r2SCAN meta-GGA gives K2Cd(N3)4 (C2/m) an elastic constant C44 of 3.9 GPa, an elastic constant C55 of 15.3 GPa, an elastic constant C66 of 8.5 GPa, an elastic constant C15 of 11.6 GPa, an elastic constant C25 of 4.3 GPa and an elastic constant C35 of -0.2 GPa.